r2SCAN with HSE06 band edges gives a La antisite on the Bi site (La<sub>Bi</sub>) in LaBiO<sub>4</sub> in C2/c, monoclinic a ZPL energy for hole capture by the -2 charge state of 1.38 eV, a reorganization energy for hole capture by the q = -2 defect of 0.41 eV, a classical barrier for nonradiative hole capture in charge state -2 of 0.56 eV and a peak emission energy E<sub>em</sub> for hole capture at charge -2 (if radiative) of 0.97 eV.
r2SCAN with HSE06 band edges gives O vacancy in LiScO2 in I41/amd (remark: further charges may be stable) a ZPL energy for hole capture by the +1 charge state of 3.24 eV, an average phonon energy for hole capture in charge state +1 of 61 meV and a peak emission energy E<sub>em</sub> for hole capture at charge +1 (if radiative) of 2.05 eV.
r2SCAN with HSE06 band edges predicts that La on Sr's site in SrGaTaO5 in C2/c (remark: further charges may be stable) has a ZPL energy for hole capture by the 0 charge state of 4.80 eV, a reorganization energy for hole capture by the q = 0 defect of 0.78 eV, an average phonon energy for hole capture in charge state 0 of 86 meV, a lower bound on the electron–phonon coupling strength (Huang–Rhys S) for hole capture at defect charge 0 of 9.0, a classical barrier for nonradiative hole capture in charge state 0 of 5.19 eV and a peak emission energy E<sub>em</sub> for hole capture at charge 0 (if radiative) of 4.02 eV.
r2SCAN with HSE06 band edges gives an O antisite on the Br site (O<sub>Br</sub>) in SrBiO<sub>2</sub>Br in Cmcm, orthorhombic a ZPL energy for electron capture by the 0 charge state of 2.37 eV, a Franck-Condon shift d<sub>FC</sub> for capture of an electron by a center of charge 0 of 0.86 eV, a free-to-bound emission peak (radiative electron capture, initial q = 0) of 1.51 eV and an emission FWHM at 300 K for electron capture in charge state 0 of 0.56 eV.
r2SCAN+rVV10 with HSE06 band edges predicts that a Li substitutional on Mg (Li<sub>Mg</sub>) in MgCdSe<sub>2</sub> in R3m, rhombohedral (remark: further charges may be stable) has a ZPL energy for electron capture by the 0 charge state of 1.83 eV, a Franck-Condon shift d<sub>FC</sub> for capture of an electron by a center of charge 0 of 0.47 eV, a ⟨ħω⟩ (e⁻ capture, initial q = 0) of 21 meV, a Huang–Rhys factor S (lower bound, electron capture, q = 0) of 22.8, a classical CC-diagram barrier to nonradiative electron trapping by a defect of charge 0 of 0.99 eV and a free-to-bound emission peak (radiative electron capture, initial q = 0) of 1.36 eV.
r2SCAN with HSE06 band edges predicts that Bi vacancy in SrBi2Nb2O9 in Cmc21 has a ZPL energy for electron capture by the +2 charge state of 2.36 eV.
r2SCAN+rVV10 with HSE06 band edges gives a vanadium substitutional on Zn in Cu<sub>2</sub>ZnGeTe<sub>3</sub>S in Cm, monoclinic a ZPL energy for hole capture by the 0 charge state of 0.27 eV, a reorganization energy for hole capture by the q = 0 defect of 0.12 eV, an average phonon energy for hole capture in charge state 0 of 21 meV, a lower bound on the electron–phonon coupling strength (Huang–Rhys S) for hole capture at defect charge 0 of 5.5 and a classical barrier for nonradiative hole capture in charge state 0 of 0.05 eV.
DD-RSH-CAM gives an As antisite on the Ga site (As<sub>Ga</sub>) in zinc-blende GaAs a ZPL energy for hole capture by the 0 charge state of 0.91 eV, a reorganization energy for hole capture by the q = 0 defect of 0.19 eV, an average phonon energy for hole capture in charge state 0 of 26 meV, a lower bound on the electron–phonon coupling strength (Huang–Rhys S) for hole capture at defect charge 0 of 7.4, a classical barrier for nonradiative hole capture in charge state 0 of 0.69 eV and a peak emission energy E<sub>em</sub> for hole capture at charge 0 (if radiative) of 0.72 eV.
r2SCAN+rVV10 with HSE06 band edges predicts that N on Se's site in CsSnSe3 in P-1 (site 2i at 0.19 0.62 0.61) has a ZPL energy for hole capture by the -1 charge state of 1.51 eV, a reorganization energy for hole capture by the q = -1 defect of 0.47 eV, an average phonon energy for hole capture in charge state -1 of 38 meV, a lower bound on the electron–phonon coupling strength (Huang–Rhys S) for hole capture at defect charge -1 of 12.4, a classical barrier for nonradiative hole capture in charge state -1 of 0.56 eV and a peak emission energy E<sub>em</sub> for hole capture at charge -1 (if radiative) of 1.03 eV.
r2SCAN with HSE06 band edges gives a P self-interstitial (P<sub>i</sub>) in Mg<sub>2</sub>ZnP<sub>2</sub> in P3m1, trigonal a ZPL energy for hole capture by the 0 charge state of 0.84 eV and a reorganization energy for hole capture by the q = 0 defect of 0.81 eV.
r2SCAN with HSE06 band edges gives a vacancy on the Os sublattice (V<sub>Os</sub>) in marcasite-type OsTe<sub>2</sub> (remark: further charges may be stable) a ZPL energy for electron capture by the 0 charge state of 0.63 eV, a Franck-Condon shift d<sub>FC</sub> for capture of an electron by a center of charge 0 of 0.07 eV, a free-to-bound emission peak (radiative electron capture, initial q = 0) of 0.57 eV and an emission FWHM at 300 K for electron capture in charge state 0 of 0.14 eV.
r2SCAN+rVV10 with HSE06 band edges predicts that Cr on As's site in Ag3AsSe4 in Pmn21 has a ZPL energy for hole capture by the -1 charge state of 0.52 eV, a reorganization energy for hole capture by the q = -1 defect of 0.07 eV, a peak emission energy E<sub>em</sub> for hole capture at charge -1 (if radiative) of 0.46 eV and a full width at half maximum of the emission band at 300 K for hole capture at charge -1 of 0.14 eV.
r2SCAN with HSE06 band edges gives Ga vacancy in ScGa3N4 in Cm (site 2a at 0.5 0 0.49) (remark: further charges may be stable) a ZPL energy for hole capture by the -2 charge state of 1.81 eV, a reorganization energy for hole capture by the q = -2 defect of 0.32 eV, an average phonon energy for hole capture in charge state -2 of 59 meV, a lower bound on the electron–phonon coupling strength (Huang–Rhys S) for hole capture at defect charge -2 of 5.3, a classical barrier for nonradiative hole capture in charge state -2 of 1.76 eV and a peak emission energy E<sub>em</sub> for hole capture at charge -2 (if radiative) of 1.50 eV.
r2SCAN with HSE06 band edges gives a La substitutional on Ba (La<sub>Ba</sub>) in Ba<sub>6</sub>SnNb<sub>4</sub>O<sub>18</sub> in R-3m, rhombohedral (site 6c at 0 0 0.09) (remark: further charges may be stable) a ZPL energy for hole capture by the 0 charge state of 3.99 eV, a reorganization energy for hole capture by the q = 0 defect of 0.84 eV, an average phonon energy for hole capture in charge state 0 of 79 meV, a lower bound on the electron–phonon coupling strength (Huang–Rhys S) for hole capture at defect charge 0 of 10.5, a classical barrier for nonradiative hole capture in charge state 0 of 2.98 eV and a peak emission energy E<sub>em</sub> for hole capture at charge 0 (if radiative) of 3.16 eV.
r2SCAN with HSE06 band edges predicts that Br on Se's site in OsSbSe in P21/c (remark: further charges may be stable) has a ZPL energy for hole capture by the 0 charge state of 1.11 eV, a reorganization energy for hole capture by the q = 0 defect of 0.20 eV, an average phonon energy for hole capture in charge state 0 of 22 meV and a peak emission energy E<sub>em</sub> for hole capture at charge 0 (if radiative) of 0.91 eV.
DD-RSH-CAM predicts that a Ga substitutional on Si (Ga<sub>Si</sub>) in α-quartz SiO<sub>2</sub> in P3<sub>2</sub>21, trigonal (remark: further charges may be stable) has a ZPL energy for electron capture by the 0 charge state of 7.20 eV, a Franck-Condon shift d<sub>FC</sub> for capture of an electron by a center of charge 0 of 1.92 eV, a ⟨ħω⟩ (e⁻ capture, initial q = 0) of 84 meV, a Huang–Rhys factor S (lower bound, electron capture, q = 0) of 23.0, a classical CC-diagram barrier to nonradiative electron trapping by a defect of charge 0 of 3.62 eV and a free-to-bound emission peak (radiative electron capture, initial q = 0) of 5.28 eV.
r2SCAN+rVV10 with HSE06 band edges predicts that a vacancy on the S sublattice (V<sub>S</sub>) in ScInS<sub>3</sub> in Cmc2<sub>1</sub>, orthorhombic (site 4a at 0 0.27 0.27) (remark: further charges may be stable) has a ZPL energy for hole capture by the +1 charge state of 1.72 eV and a reorganization energy for hole capture by the q = +1 defect of 1.78 eV.
r2SCAN with HSE06 band edges gives N on O's site in AgAlO2 in Pna21 (site 4a at 0.12 0.17 0.44) a ZPL energy for hole capture by the -1 charge state of 2.01 eV, a reorganization energy for hole capture by the q = -1 defect of 0.49 eV, an average phonon energy for hole capture in charge state -1 of 58 meV, a lower bound on the electron–phonon coupling strength (Huang–Rhys S) for hole capture at defect charge -1 of 8.4, a classical barrier for nonradiative hole capture in charge state -1 of 1.18 eV and a peak emission energy E<sub>em</sub> for hole capture at charge -1 (if radiative) of 1.52 eV.
r2SCAN+rVV10 with HSE06 band edges predicts that substitutional thulium on the copper site in tetragonal copper(I) tetrabromoaluminate (CuAlBr4) in P-42c, tetragonal has a ZPL energy for electron capture by the +1 charge state of 2.08 eV, a Franck-Condon shift d<sub>FC</sub> for capture of an electron by a center of charge +1 of 1.24 eV, a ⟨ħω⟩ (e⁻ capture, initial q = +1) of 17 meV, a Huang–Rhys factor S (lower bound, electron capture, q = +1) of 71.8, a classical CC-diagram barrier to nonradiative electron trapping by a defect of charge +1 of 0.14 eV and a free-to-bound emission peak (radiative electron capture, initial q = +1) of 0.84 eV.
r2SCAN with HSE06 band edges predicts that a Tm substitutional on Ca (Tm<sub>Ca</sub>) in Ca<sub>4</sub>Ta<sub>2</sub>O<sub>9</sub> in P2<sub>1</sub>/c, monoclinic (site 2d at 0.5 0 0.5) (remark: further charges may be stable) has a ZPL energy for hole capture by the 0 charge state of 5.05 eV, a reorganization energy for hole capture by the q = 0 defect of 0.79 eV, an average phonon energy for hole capture in charge state 0 of 81 meV, a lower bound on the electron–phonon coupling strength (Huang–Rhys S) for hole capture at defect charge 0 of 9.8, a classical barrier for nonradiative hole capture in charge state 0 of 5.75 eV and a peak emission energy E<sub>em</sub> for hole capture at charge 0 (if radiative) of 4.26 eV.
r2SCAN+rVV10 with HSE06 band edges gives a vacancy on the Zn sublattice (V<sub>Zn</sub>) in AgZnInTe<sub>3</sub> in Cm, monoclinic (remark: further charges may be stable) a ZPL energy for electron capture by the -1 charge state of 0.71 eV, a Franck-Condon shift d<sub>FC</sub> for capture of an electron by a center of charge -1 of 0.07 eV, a free-to-bound emission peak (radiative electron capture, initial q = -1) of 0.65 eV and an emission FWHM at 300 K for electron capture in charge state -1 of 0.14 eV.
r2SCAN with HSE06 band edges predicts that a vacancy on the O sublattice (V<sub>O</sub>) in KTP-type KSnO(PO<sub>4</sub>) (site 4a at 0.24 0.54 0.68) has a ZPL energy for electron capture by the +2 charge state of 2.70 eV, a Franck-Condon shift d<sub>FC</sub> for capture of an electron by a center of charge +2 of 1.67 eV, a ⟨ħω⟩ (e⁻ capture, initial q = +2) of 43 meV, a Huang–Rhys factor S (lower bound, electron capture, q = +2) of 39.0, a classical CC-diagram barrier to nonradiative electron trapping by a defect of charge +2 of 0.16 eV and a free-to-bound emission peak (radiative electron capture, initial q = +2) of 1.02 eV.
HSE06 hybrid DFT predicts that Ga on Ta's site in B-Ta2O5 in C2/c (remark: further charges may be stable) has a ZPL energy for electron capture by the -1 charge state of 3.42 eV, a Franck-Condon shift d<sub>FC</sub> for capture of an electron by a center of charge -1 of 1.79 eV, a ⟨ħω⟩ (e⁻ capture, initial q = -1) of 50 meV, a Huang–Rhys factor S (lower bound, electron capture, q = -1) of 35.5, a classical CC-diagram barrier to nonradiative electron trapping by a defect of charge -1 of 0.37 eV and a free-to-bound emission peak (radiative electron capture, initial q = -1) of 1.63 eV.
r2SCAN+rVV10 with HSE06 band edges predicts that S vacancy in Ag2HgGeTeS3 in Cm (site 4b at 0.35 0.28 0.23) (remark: further charges may be stable) has a ZPL energy for hole capture by the +1 charge state of 0.51 eV, a reorganization energy for hole capture by the q = +1 defect of 0.24 eV, an average phonon energy for hole capture in charge state +1 of 16 meV, a lower bound on the electron–phonon coupling strength (Huang–Rhys S) for hole capture at defect charge +1 of 15.1 and a classical barrier for nonradiative hole capture in charge state +1 of 0.07 eV.
r2SCAN with HSE06 band edges gives a Mg self-interstitial (Mg<sub>i</sub>) in Mg<sub>6</sub>ZrO<sub>8</sub> in Fm-3m, cubic (remark: further charges may be stable; The perfect crystal gains by a distortion that a defect or a carrier set off in another calculation, so it is probably unstable at 0 K, and these numbers are for the undistorted form) a ZPL energy for hole capture by the +1 charge state of 4.74 eV, a reorganization energy for hole capture by the q = +1 defect of 1.17 eV, an average phonon energy for hole capture in charge state +1 of 76 meV, a lower bound on the electron–phonon coupling strength (Huang–Rhys S) for hole capture at defect charge +1 of 15.4, a classical barrier for nonradiative hole capture in charge state +1 of 2.72 eV and a peak emission energy E<sub>em</sub> for hole capture at charge +1 (if radiative) of 3.57 eV.
r2SCAN+rVV10 with HSE06 band edges gives a Cl substitutional on O (Cl<sub>O</sub>) in C<sub>19</sub>H<sub>13</sub>BrO<sub>3</sub>S in P-1, triclinic (site 2i at 0.25 0.84 0.4) a ZPL energy for electron capture by the 0 charge state of 1.98 eV, a Franck-Condon shift d<sub>FC</sub> for capture of an electron by a center of charge 0 of 0.85 eV, a ⟨ħω⟩ (e⁻ capture, initial q = 0) of 47 meV, a classical CC-diagram barrier to nonradiative electron trapping by a defect of charge 0 of 0.38 eV, a free-to-bound emission peak (radiative electron capture, initial q = 0) of 1.13 eV and an emission FWHM at 300 K for electron capture in charge state 0 of 0.56 eV.
r2SCAN with HSE06 band edges predicts that Ba vacancy in Ba3MgTa2O9 in P-3m1 (site 2d at 1/3 2/3 0.34) (remark: further charges may be stable) has a ZPL energy for electron capture by the -1 charge state of 3.98 eV, a Franck-Condon shift d<sub>FC</sub> for capture of an electron by a center of charge -1 of 1.26 eV, a ⟨ħω⟩ (e⁻ capture, initial q = -1) of 52 meV, a Huang–Rhys factor S (lower bound, electron capture, q = -1) of 24.2, a classical CC-diagram barrier to nonradiative electron trapping by a defect of charge -1 of 1.47 eV and a free-to-bound emission peak (radiative electron capture, initial q = -1) of 2.72 eV.
r2SCAN with HSE06 band edges gives a vacancy on the Sn sublattice (V<sub>Sn</sub>) in Cu<sub>2</sub>ZnSnSeS<sub>3</sub> in P1, triclinic (remark: further charges may be stable) a ZPL energy for hole capture by the 0 charge state of 0.65 eV, a reorganization energy for hole capture by the q = 0 defect of 0.17 eV, an average phonon energy for hole capture in charge state 0 of 17 meV, a lower bound on the electron–phonon coupling strength (Huang–Rhys S) for hole capture at defect charge 0 of 10.0, a classical barrier for nonradiative hole capture in charge state 0 of 0.34 eV and a peak emission energy E<sub>em</sub> for hole capture at charge 0 (if radiative) of 0.48 eV.
r2SCAN with HSE06 band edges gives F on O's site in witherite (BaCO3) in Pnma (site 8d at 0.08 0.04 0.82) a ZPL energy for hole capture by the 0 charge state of 3.37 eV, a reorganization energy for hole capture by the q = 0 defect of 2.83 eV, an average phonon energy for hole capture in charge state 0 of 59 meV, a lower bound on the electron–phonon coupling strength (Huang–Rhys S) for hole capture at defect charge 0 of 47.7 and a classical barrier for nonradiative hole capture in charge state 0 of 0.03 eV.
r2SCAN+rVV10 with HSE06 band edges predicts that Nb on Hf's site in Hf2TiS6 in C2/m has a ZPL energy for hole capture by the 0 charge state of 0.87 eV, a reorganization energy for hole capture by the q = 0 defect of 0.33 eV, an average phonon energy for hole capture in charge state 0 of 35 meV, a lower bound on the electron–phonon coupling strength (Huang–Rhys S) for hole capture at defect charge 0 of 9.6, a classical barrier for nonradiative hole capture in charge state 0 of 0.22 eV and a peak emission energy E<sub>em</sub> for hole capture at charge 0 (if radiative) of 0.54 eV.
r2SCAN+rVV10 with HSE06 band edges predicts that a N substitutional on Te (N<sub>Te</sub>) in chalcopyrite LiAlTe<sub>2</sub> (remark: further charges may be stable) has a ZPL energy for electron capture by the 0 charge state of 2.50 eV, a Franck-Condon shift d<sub>FC</sub> for capture of an electron by a center of charge 0 of 0.63 eV, a ⟨ħω⟩ (e⁻ capture, initial q = 0) of 27 meV, a Huang–Rhys factor S (lower bound, electron capture, q = 0) of 23.5, a classical CC-diagram barrier to nonradiative electron trapping by a defect of charge 0 of 1.41 eV and a free-to-bound emission peak (radiative electron capture, initial q = 0) of 1.88 eV.
r2SCAN with HSE06 band edges gives a Zr substitutional on Lu (Zr<sub>Lu</sub>) in LuBiO<sub>3</sub> in Pnma, orthorhombic a ZPL energy for hole capture by the -1 charge state of 2.53 eV, a reorganization energy for hole capture by the q = -1 defect of 0.76 eV, an average phonon energy for hole capture in charge state -1 of 44 meV, a classical barrier for nonradiative hole capture in charge state -1 of 1.01 eV, a peak emission energy E<sub>em</sub> for hole capture at charge -1 (if radiative) of 1.76 eV and a full width at half maximum of the emission band at 300 K for hole capture at charge -1 of 0.52 eV.